Calculated properties

TiMoAuAl (Pmmm) by r²SCAN → field gradient Vzz (Ti) 3.50 ×10²¹ V/m², field gradient's asymmetry (Ti) 0.49, quadrupole coupling size (Ti) 20.9 MHz, highest NQR line (Ti) 4.36 MHz, field gradient Vzz (Mo) 6.92 ×10²¹ V/m², field gradient's asymmetry (Mo) 0.80
CaCoGe2 (Cmcm) by r²SCAN → interband ε2 (3 eV) 13, interband ε2 (5 eV) 9.3